First-principles data

Compound	Symmetry	Case	Method	Remark	Result
KNa2GaO3	Pnma	-	r2SCAN meta-GGA	-	C11 117 GPa; C12 46.7 GPa; C13 35.4 GPa; C22 121 GPa; C23 39.3 GPa; C33 93.8 GPa
Sr₆Au₃P	No. 14	-	r2SCAN meta-GGA	-	maximum ρλ over the transport axes 94.5 ×10⁻¹⁶ Ω m²
GaSiO2(BO3)	P21/c	-	r2SCAN meta-GGA	-	crystallographic density D_x 3.39 g/cm^3; formation energy ΔE_cp relative to the most competing phases 88 meV per atom; cohesive energy 6.00 eV/atom
SnPt₄S₇Se₃	No. 156	aluminum substituting for platinum (site 3 of 4), 1 of 12 replaced	DFT-LDA	doubtful: it includes the strain energy of another functional's geometry	substitution energy -1.60 eV